At the r2SCAN level, ZrTa5Nb6 [Immm] shows an interband ε_2 at 3 eV of 18 and an interband ε_2 at 5 eV of 19. At the r2SCAN level, Pd6B [C2/c] shows an interband ε_2 at 0.5 eV of 49, an interband ε_2 at 0.75 eV of 46, an interband ε_2 at 1 eV of 35, an interband ε_2 at 1.25 eV of 28, an interband ε_2 at 1.5 eV of 23 and an interband ε_2 at 2 eV of 18. According to r²SCAN+rVV10, InZrTe2 [R3m] has an interband ε_2 at 0.5 eV of 7.6, an interband ε_2 at 0.75 eV of 15, an interband ε_2 at 1 eV of 26, an interband ε_2 at 1.25 eV of 18, an interband ε_2 at 1.5 eV of 17 and an interband ε_2 at 2 eV of 7.9. At the r2SCAN level, SrNbIr2Al [I-4m2] shows an interband ε_2 at 3 eV of 15 and an interband ε_2 at 5 eV of 9.0. According to r2SCAN, VCo2B4 [Immm] has an interband ε_2 at 0.5 eV of 26, an interband ε_2 at 0.75 eV of 26, an interband ε_2 at 1 eV of 26, an interband ε_2 at 1.25 eV of 28, an interband ε_2 at 1.5 eV of 28 and an interband ε_2 at 2 eV of 28. According to r2SCAN, CrPd2Ag [P4/mmm] has an interband ε_2 at 3 eV of 10 and an interband ε_2 at 5 eV of 6.5. At the r2SCAN level, Sr3Pd3Sb [Cmcm] shows an interband ε_2 at 3 eV of 7.3 and an interband ε_2 at 5 eV of 3.9. According to r2SCAN, Au4Ga4Sn3 [Immm] has an interband ε_2 at 0.5 eV of 132, an interband ε_2 at 0.75 eV of 81, an interband ε_2 at 1 eV of 70, an interband ε_2 at 1.25 eV of 60, an interband ε_2 at 1.5 eV of 51 and an interband ε_2 at 2 eV of 26. At the r2SCAN level, RuRh2PtGa4 [R-3m] shows an interband ε_2 at 3 eV of 12 and an interband ε_2 at 5 eV of 6.3. At the r²SCAN+U level, infinite-layer LaNiO2 shows an interband ε_2 at 0.5 eV of 8.4, an interband ε_2 at 0.75 eV of 6.0, an interband ε_2 at 1 eV of 4.7, an interband ε_2 at 1.25 eV of 2.9, an interband ε_2 at 1.5 eV of 2.0 and an interband ε_2 at 2 eV of 2.0. According to r2SCAN, Sr3Mg4In2 [C2/m] has an interband ε_2 at 0.5 eV of 62, an interband ε_2 at 0.75 eV of 64, an interband ε_2 at 1 eV of 44, an interband ε_2 at 1.25 eV of 26, an interband ε_2 at 1.5 eV of 20 and an interband ε_2 at 2 eV of 9.1. According to r2SCAN, Nb5Si [Cmmm] has an interband ε_2 at 0.5 eV of 114, an interband ε_2 at 0.75 eV of 73, an interband ε_2 at 1 eV of 53, an interband ε_2 at 1.25 eV of 49, an interband ε_2 at 1.5 eV of 49 and an interband ε_2 at 2 eV of 26. According to r2SCAN, Sc4Ru5Ga [P4/mmm] has an interband ε_2 at 3 eV of 13 and an interband ε_2 at 5 eV of 12. At the r2SCAN level, MgCu5 [P-62m] shows an interband ε_2 at 3 eV of 6.2 and an interband ε_2 at 5 eV of 6.0. At the r2SCAN level, NiRhPtZn [I-4m2] shows an interband ε_2 at 0.5 eV of 40, an interband ε_2 at 0.75 eV of 37, an interband ε_2 at 1 eV of 42, an interband ε_2 at 1.25 eV of 48, an interband ε_2 at 1.5 eV of 31 and an interband ε_2 at 2 eV of 26. At the r2SCAN level, Y4Ir3Ga [Pmm2] shows an interband ε_2 at 0.5 eV of 56, an interband ε_2 at 0.75 eV of 56, an interband ε_2 at 1 eV of 40, an interband ε_2 at 1.25 eV of 38, an interband ε_2 at 1.5 eV of 32 and an interband ε_2 at 2 eV of 22. At the r2SCAN level, La2Ni5Si4 [Fmmm] shows an interband ε_2 at 3 eV of 9.5 and an interband ε_2 at 5 eV of 10. At the r2SCAN level, MnCo [Pm-3m] shows an interband ε_2 at 0.5 eV of 32, an interband ε_2 at 0.75 eV of 31, an interband ε_2 at 1 eV of 21, an interband ε_2 at 1.25 eV of 15, an interband ε_2 at 1.5 eV of 12 and an interband ε_2 at 2 eV of 14. At the r2SCAN level, SrZnGa [C2/m] shows an interband ε_2 at 0.5 eV of 26, an interband ε_2 at 0.75 eV of 27, an interband ε_2 at 1 eV of 29, an interband ε_2 at 1.25 eV of 20, an interband ε_2 at 1.5 eV of 20 and an interband ε_2 at 2 eV of 24. According to r2SCAN, Co23B6 [Fm-3m] has an interband ε_2 at 0.5 eV of 105, an interband ε_2 at 0.75 eV of 71, an interband ε_2 at 1 eV of 62, an interband ε_2 at 1.25 eV of 44, an interband ε_2 at 1.5 eV of 31 and an interband ε_2 at 2 eV of 23. According to r2SCAN, MoGa3 [C2/m] has an interband ε_2 at 3 eV of 28 and an interband ε_2 at 5 eV of 19. According to r2SCAN, HfNi4Ir [F-43m] has an interband ε_2 at 0.5 eV of 103, an interband ε_2 at 0.75 eV of 104, an interband ε_2 at 1 eV of 61, an interband ε_2 at 1.25 eV of 44, an interband ε_2 at 1.5 eV of 34 and an interband ε_2 at 2 eV of 23. At the r2SCAN level, La4AgGa2 [R-3m] shows an interband ε_2 at 0.5 eV of 54, an interband ε_2 at 0.75 eV of 36, an interband ε_2 at 1 eV of 36, an interband ε_2 at 1.25 eV of 34, an interband ε_2 at 1.5 eV of 24 and an interband ε_2 at 2 eV of 18. According to r2SCAN, MgSc2Zr3N6 [C2/m] has an interband ε_2 at 3 eV of 2.7 and an interband ε_2 at 5 eV of 4.6. At the r2SCAN level, La2Rh5Zn2In [P4/mbm] shows an interband ε_2 at 3 eV of 14 and an interband ε_2 at 5 eV of 9.1. According to r2SCAN, La2Ni4SbAs3 [P-4m2] has an interband ε_2 at 3 eV of 10 and an interband ε_2 at 5 eV of 7.6. According to r2SCAN, EuPtGe3 [I4mm] has an interband ε_2 at 3 eV of 19 and an interband ε_2 at 5 eV of 8.0. According to r2SCAN, Sc3RhGaAl2Sn2 [Amm2] has an interband ε_2 at 3 eV of 19 and an interband ε_2 at 5 eV of 9.5. According to r2SCAN, CePtSn [Pnma] has an interband ε_2 at 3 eV of 11 and an interband ε_2 at 5 eV of 10. At the r2SCAN level, ScAg2Au [I-4m2] shows an interband ε_2 at 0.5 eV of 59, an interband ε_2 at 0.75 eV of 55, an interband ε_2 at 1 eV of 38, an interband ε_2 at 1.25 eV of 15, an interband ε_2 at 1.5 eV of 11 and an interband ε_2 at 2 eV of 10. According to r²SCAN+rVV10, ordered Ta0.5Nb0.5Se2 [C2/m] has an interband ε_2 at 0.5 eV of 17, an interband ε_2 at 0.75 eV of 14, an interband ε_2 at 1 eV of 17, an interband ε_2 at 1.25 eV of 15, an interband ε_2 at 1.5 eV of 9.0 and an interband ε_2 at 2 eV of 4.4. At the r²SCAN+rVV10 level, V3S2 [I4/mmm] shows an interband ε_2 at 0.5 eV of 23, an interband ε_2 at 0.75 eV of 31, an interband ε_2 at 1 eV of 31, an interband ε_2 at 1.25 eV of 24, an interband ε_2 at 1.5 eV of 18 and an interband ε_2 at 2 eV of 14.